| Compound | Space group | Functional | Result |
|---|---|---|---|
| ordered SrIn1.5Ga0.5O4 | R-3m, rhombohedral | r²SCAN+D3(BJ)-ATM | unit cell volume (hexagonal axes) 602.9 Å³; number of atoms in the cell 42 |
| V3S2 | I4/mmm, tetragonal | rVV10 | unit cell volume (Z = 2) 152.3 Å³ |
| Hf3Se4Te2 | C2/m, monoclinic | r²SCAN+D3(BJ) | unit cell volume 491.3 Å³; number of formula units Z 2 |
| ZnSb2 | I4122, tetragonal | optB88-vdW | unit cell volume (Z = 4) 342.4 Å³; volume per atom 28.53 Å³ |
| CdHg4Se5 | I-4, tetragonal | HISS+SOC | unit cell volume 569.9 Å³; number of formula units Z 2 |
| W4AlGe | I422, tetragonal | HSE | unit cell volume (Z = 2) 181.1 Å³ |
| SnPtS4 | P-4m2 | r²SCAN | unit cell volume 529.4 Å³; number of atoms in the cell 24 |
| ordered Ta0.5Nb0.5N | Pmm2, orthorhombic | PET-OMAD-S (machine-learned potential) | unit cell volume (4 atoms) 42.62 Å³; volume per atom 10.65 Å³ |
| ZrV2H4 | I41/a, tetragonal | GGA-PBE | unit cell volume 234.7 Å³; number of formula units Z 4 |
| Hf3TaO | Pm-3m, cubic | MACE-MPA-0 (machine-learned potential) | unit cell volume 85.55 Å³; number of atoms in the cell 5 |
| LaPt2Si2 | I4/mmm | BEEF-vdW | unit cell volume (Z = 2) 186.4 Å³; volume per atom 18.64 Å³ |
| HgCd2SeTe2 | I-4m2, tetragonal | DFT-LDA | unit cell volume 370.5 Å³; number of atoms in the cell 12 |
| ordered Mg0.5Hg0.5Se | Cm, monoclinic | GGA-PBEsol | unit cell volume 438.7 Å³; number of atoms in the cell 16 |
| ScPdSn | P-62m, hexagonal | WC | unit cell volume (Z = 3) 171.3 Å³ |
| ZrOsIrAl | F-43m | PET-OMAD-S (machine-learned potential) | unit cell volume (Z = 4) 246.7 Å³ |
| ZnSnAs2 | P-4m2, tetragonal | GGA-PBE | unit cell volume (4 atoms) 104.9 Å³ |
| TlBiSeBr2 | Pnma | r²SCAN+rVV10 | unit cell volume 629.8 Å³; number of formula units Z 4 |
| Cu2CdSnS2Se2 | Fmm2, orthorhombic | r²SCAN | unit cell volume 729.9 Å³; number of formula units Z 4 |
| Ti5Ni2Ge | I4/mcm, tetragonal | r²SCAN | unit cell volume 482.9 Å³; number of formula units Z 4 |
| Rb2Cr4O7 | Cm, monoclinic | PBE+U | unit cell volume (Z = 2) 345.0 Å³ |
| Ni2AgAl | Fmmm, orthorhombic | HSE | unit cell volume 205.0 Å³; number of atoms in the cell 16 |
| S2O7I3Cl3 | P1 | r²SCAN+D4 | unit cell volume (Z = 1) 342.1 Å³ |
| B2 IrAl | Pm-3m, cubic | SevenNet-0 (machine-learned potential) | unit cell volume 27.50 Å³; number of formula units Z 1 |
| InBSb2 | R3m, rhombohedral | AM05 | unit cell volume (hexagonal axes) 308.6 Å³; number of atoms in the cell 12 |
| Ga5ScN6 | Pmm2, orthorhombic | r²SCAN | unit cell volume 143.1 Å³; number of formula units Z 1 |
| Hf12TiN7 | R-3, rhombohedral | r²SCAN | unit cell volume (hexagonal axes, Z = 3) 888.6 Å³ |
| Mg3Y2Au2 | Cmmm | PET-OMat-S (machine-learned potential) | unit cell volume (14 atoms) 340.8 Å³ |
| Ca2CuInO3S | P4/nmm, tetragonal | MACE-MPA-0 (machine-learned potential) | unit cell volume 250.4 Å³; number of formula units Z 2 |
| CoTeO3F | P21/c, monoclinic | PBE+U | unit cell volume (24 atoms) 318.5 Å³ |
| Cs2ThBr6 | P-3m1, trigonal | GGA-PBEsol | unit cell volume (9 atoms) 339.3 Å³ |
| Xe | P63/mmc, hexagonal | PET-OMat-S+D3(BJ) (machine-learned potential) | unit cell volume 126.1 Å³; number of atoms in the cell 2 |
| Sr5MgO6 | C2/m, monoclinic | GGA-PBEsol | unit cell volume (24 atoms) 374.9 Å³ |